{"formula": "SrY2Te4", "sg": "P2/m", "xc": "r²SCAN+rVV10", "hull distance [meV atom⁻¹]": 17, "cohesive energy of the solid [eV atom⁻¹]": 4.72, "ρ [g/cc]": 5.06, "formation energy E_f calculated with spin–orbit coupling (SOC) [eV atom⁻¹]": -1.763}
{"formula": "amorphous cobalt-zirconium-silicon-boron (79 at.% Co, 8 at.% Zr, 5 at.% Si and 8 at.% B)", "xc": "r2SCAN", "remark": "a learned potential made the glass", "mass density [g/cc]": 8.191, "formation energy [eV atom⁻¹]": -0.029}
{"formula": "Zr3Al3C", "sg": "Fd-3m", "xc": "r2SCAN", "ε″ (interband, 3 eV)": 20, "ε″ (interband, 5 eV)": 11}
{"formula": "Sr2InZrO6", "sg": "P21/c", "xc": "HSE06", "max. abs. magnetic moment per O atom (within atomic spheres) [Bohr magnetons]": 0.23}
{"formula": "V6MoW3", "sg": "Amm2", "xc": "HISS", "density of states within about 0.2 eV of the Fermi energy [states/eV per atom]": 0.755}
{"formula": "V6MnAl", "sg": "Pm-3", "xc": "r2SCAN", "optical reflectivity R at 450 nm [%]": 56, "optical reflectivity R at 550 nm [%]": 63, "optical reflectivity R at 633 nm [%]": 65, "optical reflectivity R at 650 nm [%]": 66}
{"formula": "CoNiAl12", "sg": "P-1", "case": "+1.2% uniaxial strain along [001]", "xc": "HSE06", "density of states within about 0.4 eV of the Fermi energy [states/eV per atom]": 0.300}
{"formula": "SrCaIr4", "sg": "F-43m", "xc": "r2SCAN", "L*": 88, "CIELAB a*": -1, "b* coordinate in CIELAB colour space": 3, "C*ab": 3}
{"formula": "Sc3Co2Ga9", "sg": "Immm", "xc": "r2SCAN", "ratio of the second-largest to the largest principal plasma energy": 0.68, "flat-surface absorptance averaged over the solar spectrum [%]": 44, "visible light transmittance of a film 10 nm thick [%]": 18, "plasmonic quality factor −ε1/ε2 at 800 nm": 0.00, "power reflection coefficient at 800 nm [%]": 56, "variation of reflectance R with polarisation at 800 nm [points]": 4}
{"formula": "Lu2Mo4O15", "sg": "P21/c", "xc": "r2SCAN", "E_form [eV atom⁻¹]": -2.6}
{"formula": "double perovskite Sr2InNbO6", "sg": "P21/c", "xc": "r2SCAN", "hull distance [meV atom⁻¹]": 0.0, "cohesive energy of the solid [eV atom⁻¹]": 5.85, "ρ [g/cc]": 5.92}
{"formula": "La2SiO4Se", "sg": "Pbcm", "case": "missing O atom (VO), Wyckoff position 8e at (0.23, 0.58, 0.03)", "xc": "DD-RSH-CAM", "remark": "further charges may be stable", "transition level (0/2+) above Ev [eV]": 1.38, "transition level (0/2+) below Ec [eV]": 3.03, "transition level (2-/0) above Ev [eV]": 3.82, "transition level (2-/0) below Ec [eV]": 0.59}
{"formula": "C2H4Sb4", "sg": "Cc", "case": "at 3 GPa", "xc": "LDA", "computed electronic band gap [eV]": 0.0}
{"formula": "α-niobium dioxide", "sg": "I41/a", "xc": "PBE0", "computed direct gap Eg^dir [eV]": 2.34}
{"formula": "Sc8Ru2Al", "sg": "Cm", "xc": "HSE06", "density of states within about 0.4 eV of the Fermi energy [states/eV per atom]": 0.519}
{"formula": "Fe2Ni2PdPt2", "sg": "C2/m", "xc": "r2SCAN", "Fe magnetic moment [Bohr magnetons]": 3.24, "Ni magnetic moment [Bohr magnetons]": 0.85, "Pd magnetic moment [Bohr magnetons]": 0.29, "Pt magnetic moment [Bohr magnetons]": 0.39}
{"formula": "La2CrAl3", "sg": "R-3m", "xc": "r2SCAN", "DOS(EF) [per eV per atom]": 0.50}
{"formula": "MgCdTe2", "sg": "P3m1", "case": "interstitial Cd, in the growth that favours it most", "xc": "r²SCAN+rVV10 with HSE06 band edges", "remark": "further charges may be stable", "formation energy ΔEf with the Fermi level at the center of the bandgap [eV]": 1.41}
{"formula": "chromium dihydride", "sg": "I4/mmm", "xc": "r2SCAN", "nearest-neighbour Cr–H distance [Å]": 1.87}
{"formula": "Au3GaAl", "sg": "Pmmn", "xc": "r2SCAN", "average volume per atom [Å³/atom]": 18}
{"formula": "Sr2Rh4Sb3As", "sg": "P-4m2", "xc": "r2SCAN", "E_form [eV atom⁻¹]": -0.8}
{"formula": "C8H5NiS5", "sg": "P21", "xc": "r²SCAN+rVV10 shifted to the HSE06 gap", "computed offset of the absorption onset above the band gap [eV]": 0.03, "direct absorption onset at α = 10 μm⁻¹ [eV]": 1.42, "ideal solar cell efficiency for a 0.5 μm thick absorber with direct absorption only [%]": 27.6}
{"formula": "Na2HTeSO5F3", "sg": "P21/c", "xc": "r2SCAN", "average QTAIM atomic volume of Na [Å3]": 8.8, "average QTAIM atomic volume of H [Å3]": 1.4, "average QTAIM atomic volume of Te [Å3]": 15.6, "average QTAIM atomic volume of S [Å3]": 3.5, "average QTAIM atomic volume of O [Å3]": 16.1, "average QTAIM atomic volume of F [Å3]": 14.9}
{"formula": "Cu14AuAs", "sg": "Amm2", "xc": "r2SCAN", "computed electronic band gap [eV]": 0.0}
{"formula": "GdNi3PdIn", "sg": "R3m", "xc": "HISS", "remark": "doubtful: it includes the strain energy of another functional's geometry", "GdNi4In–GdPd4In mixing energy (F-43m endmembers as reference) [meV atom⁻¹]": -122.0}
{"formula": "LiMnH4P4O14", "sg": "P-1", "xc": "r²SCAN+U+rVV10", "occupation n_2p per O atom": 5.0, "band center ε_2p − E_VBM of occupied O states [eV]": -3.45}
{"formula": "CH4LiO3P", "sg": "P21/c", "xc": "r²SCAN+rVV10", "lithium electric field gradient (Vzz) [×10²¹ V/m²]": 0.103, "EFG asymmetry parameter η at the Li site": 0.29, "magnitude of the Li quadrupole coupling constant [MHz]": 0.100, "highest NQR transition frequency for Li [MHz]": 0.051, "carbon electric field gradient (Vzz) [×10²¹ V/m²]": -0.35, "EFG asymmetry parameter η at the C site": 0.10}
{"formula": "Na2BiInS4", "sg": "P2/m", "xc": "r2SCAN", "nearest-neighbour In–S distance [Å]": 2.67, "nearest-neighbour Bi–S distance [Å]": 2.81, "nearest-neighbour Na–S distance [Å]": 2.85}
{"formula": "Ga2AlP3", "sg": "I-4m2", "xc": "HSE06", "a-axis lattice thermal conductivity at 300 K (BTE, HSE06) [W/mK]": 55.72, "κL along b at 300 K (BTE, HSE06) [W/mK]": 55.72, "HSE06 κph(300 K) along the crystallographic c axis from the Peierls–Boltzmann equation [W/mK]": 40.60, "Λ at κ_cum/κL = 0.5 (HSE06 phonon BTE, 300 K) [nm]": 732.3, "κL,avg (300 K, isotopically pure, BTE, HSE06) [W/mK]": 52.31, "Γ_4ph/Γ_total of heat-carrying modes (300 K, BTE, HSE06) [%]": 6.7}
{"formula": "Cu2MnO4", "sg": "Fdd2", "xc": "r²SCAN+U", "nearest-neighbour Cu–O distance [Å]": 1.83, "nearest-neighbour Mn–O distance [Å]": 1.89}
{"formula": "Au4InBiSb2", "sg": "I4/mmm", "xc": "r2SCAN", "remark": "metallic, and in good metals electrons carry most of the heat", "bulk modulus divided by modulus of rigidity": 4.05, "longitudinal wave speed cL [km s⁻¹]": 3.07, "sound velocity vT (shear mode) [km s⁻¹]": 1.32, "Debye velocity [km s⁻¹]": 1.49, "TD [K]": 155, "minimum lattice thermal conductivity [W/mK]": 0.39}
{"formula": "Sr5P3F", "sg": "P63/mcm", "xc": "r²SCAN + spin-orbit coupling", "S (undoped, 900 K) [μV K⁻¹]": 401}